Simulation summary

Compound & Symmetry & Case & expt. & Method & Remark & Result \\
\hline
orthorhombic Cu2ZnSiS4 & - & at 2.5 GPa & Cu2ZnSiS4 (wurtz-stannite, Pmn21) at ambient pressure: smallest direct gap = 3.39 eV (single crystal, E perpendicular to c, extrapolated to 0 K, piezoreflectance) & r²SCAN & - & calculated lowest direct band-gap energy E_dir 1.922 eV \\
cubic Th4PS3 & Pm-3m & - & - & r²SCAN & - & ΔEf -2.0 eV/atom \\
RuS2(100)/CuBr(100) & - & - & - & r²SCAN+rVV10 with HSE06 band edges & - & valence band step from CuBr to RuS2 0.116 eV; conduction band step from CuBr to RuS2 -0.322 eV \\
orthorhombic Ta2V4O9 & Pbcn & - & - & r²SCAN+U & - & calculated E_gap 1.7 eV \\
1T-SnSe2 & - & - & - & r²SCAN+SOC & The undoped crystal's own electrons and holes change the coefficient by 10 μV/K or more up to 10¹⁸ per cm³ at 600 K and up to 10¹⁹ at 900 K, and the second set's often at heavier doping and lower temperature too. Those values, of which some even have their sign reversed, hang on the gap, and on giving electrons and holes the same relaxation time. r2SCAN usually makes a gap too narrow. HSE06 gives these bands a gap of 1.21 eV & ni at 600 K 5.7e+16 cm^-3; ni at 900 K 1.8e+18 cm^-3 \\
FeB4 & P63/mmc & (10-10) surface, 4.9 Å film & - & PET-OMat-S (machine-learned potential) & - & surface energy 1.9 J/m^2 \\
trigonal Ni3IrSe8 & P-3m1 & - & - & r²SCAN+rVV10 & - & Ni–Se nearest-neighbor distance 2.37 Å; Ir–Se nearest-neighbor distance 2.46 Å \\
monolayer InSe stacked on monolayer WSi2N4 & - & - & - & r²SCAN+rVV10 with HSE06 band edges & this method failed a lab check: barrier for holes & valence band step from InSe to WSi2N4 0.749 eV \\
Be2TeSe & P-4m2 & electrons & - & r²SCAN+SOC & - & largest ratio of power factor to scattering time at 300 K with a thermopower of at least 100 μV/K in magnitude 2.7 ×10¹⁰ W/(m K² s); largest ratio of power factor to scattering time at 600 K with a thermopower of at least 100 μV/K in magnitude 15 ×10¹⁰ W/(m K² s); largest ratio of power factor to scattering time at 900 K with a thermopower of at least 100 μV/K in magnitude 37 ×10¹⁰ W/(m K² s) \\
tetragonal PaOsPO & P4/nmm & Os-189 Moessbauer spectrometry & - & r²SCAN & - & δ(Os) relative to the ¹⁸⁹Ir source 0.28 mm/s \\
tetragonal Tl2CrCl5 & P4/mmm & - & - & r²SCAN+U+rVV10 shifted to the HSE06 gap & - & ordinary-ray index of refraction at a wavelength of 589 nm 2.04; refractive index at 589 nm for light polarized along c 2.08 \\
hexagonal BaGaGe & P63/mmc & - & - & r²SCAN & - & L* 71; a* value 1; CIELAB b* 2; C* (CIELAB color) 3 \\